First-principles data

According to PET-OMAD-S (machine-learned potential), Mo10CuRhAl4 (I-42m) has a unit cell volume of 470.0 Å³, a number of atoms in the cell of 32 and a volume per atom of 14.69 Å³.